Computed values

La₂OSeF₂ in R-3m, no. 166, v_O by r2SCAN with HSE06 band edges (remark: further charges may be stable) => emission linewidth at room temperature for hole capture by the +1 charge state 0.48 eV
Sr₆YAl(BO₃)₆ in R-3, no. 148, Be_B by r2SCAN with HSE06 band edges => emission FWHM at room temperature for electron capture in charge state 0 0.74 eV
CsAs₂Se₃ in Pnma, no. 62, P_Se, on the 8d position, fractional coordinates 0.14, 0.01, 0.85 by r2SCAN+rVV10 with HSE06 band edges => emission FWHM at room temperature for electron capture in charge state 0 0.32 eV
Ba2MgSi2O7 in P-421m, Ba vacancy by r2SCAN with HSE06 band edges (remark: further charges may be stable) => emission FWHM at room temperature for electron capture in charge state -1 0.78 eV
MgSeO₄ in Cmcm, no. 63, S_O, at (0, 0.24, 0.04), Wyckoff 8f by r2SCAN with HSE06 band edges => emission FWHM at room temperature for electron capture in charge state +1 0.59 eV
ordered Ga₀.₂₅Al₁.₇₅O₃ in R-3, no. 148, Mn_Ga by HSE06 => emission linewidth at room temperature for hole capture by the -1 charge state 0.83 eV
anhydrite II (CaSO₄), v_Ca by r2SCAN with HSE06 band edges (remark: further charges may be stable) => emission FWHM at room temperature for electron capture in charge state -1 0.82 eV
In6WO12 in R-3, interstitial In by HSE06 (remark: further charges may be stable) => emission linewidth at room temperature for hole capture by the +2 charge state 0.67 eV
2H-WSe₂, Ge_Se by HSE06 => emission FWHM at room temperature for electron capture in charge state 0 0.32 eV
K₃Na₂SnP₃ in Cmce, no. 64, C_P, at (0, 0.2, 0.41), Wyckoff 8f by r2SCAN+rVV10 with HSE06 band edges => emission linewidth at room temperature for hole capture by the -1 charge state 0.35 eV
Ba₂ZnSb₂ in Ibam, no. 72, vanadium dopant on a zinc site by r2SCAN+rVV10 with HSE06 band edges => emission linewidth at room temperature for hole capture by the 0 charge state 0.24 eV
inverse spinel Mg₂SnO₄ in Imma, no. 74, Al_Sn by r2SCAN with HSE06 band edges (remark: further charges may be stable) => emission FWHM at room temperature for electron capture in charge state 0 0.72 eV
Al₇BN₈ in Cm, no. 8, Na_B by r2SCAN with HSE06 band edges (remark: further charges may be stable) => emission FWHM at room temperature for electron capture in charge state -1 0.59 eV
scheelite CaWO₄, Gd_Ca by r2SCAN with HSE06 band edges (remark: further charges may be stable) => emission linewidth at room temperature for hole capture by the 0 charge state 0.70 eV
Sr2Zn2O2SeS in P3m1, N on S's site by r2SCAN with HSE06 band edges (remark: further charges may be stable) => emission FWHM at room temperature for electron capture in charge state 0 0.53 eV
As2O5 in P212121, O vacancy, site 4a at 0.1 0.32 0.54 by r2SCAN with HSE06 band edges => emission linewidth at room temperature for hole capture by the +1 charge state 0.80 eV
Li₂GeO₃ in Cmc2₁, no. 36, Al_Ge by r2SCAN with HSE06 band edges => emission FWHM at room temperature for electron capture in charge state 0 0.66 eV
Mg₂CdS₃ in Fdd2, no. 43, Li_Cd by r2SCAN with HSE06 band edges => emission FWHM at room temperature for electron capture in charge state 0 0.52 eV
RbLuO₂ in R-3m, no. 166, Luᵢ by r2SCAN with HSE06 band edges (remark: further charges may be stable) => emission linewidth at room temperature for hole capture by the +1 charge state 0.46 eV
rock-salt CaO in Fm-3m, Ca vacancy by r2SCAN with HSE06 band edges => emission FWHM at room temperature for electron capture in charge state -1 0.58 eV
wurtzite-derived CdGeN₂, v_N, 4a site at (0.11, 0.16, 0.42) by r2SCAN with HSE06 band edges (remark: further charges may be stable) => emission FWHM at room temperature for electron capture in charge state +3 0.50 eV
HfO2 in Pca21, Al on Hf's site by r2SCAN with HSE06 band edges (remark: further charges may be stable) => emission FWHM at room temperature for electron capture in charge state 0 0.71 eV
Ba₂GeO₄ in P2₁/c, no. 14, Oᵢ by r2SCAN with HSE06 band edges => emission FWHM at room temperature for electron capture in charge state -1 0.86 eV
α-Si₃N₄ in P31c, no. 159, Be_Si, crystallographic site 6c, frac. coords. [0.09, 0.83, 0.29] by DD-RSH-CAM (remark: further charges may be stable) => emission FWHM at room temperature for electron capture in charge state -1 0.75 eV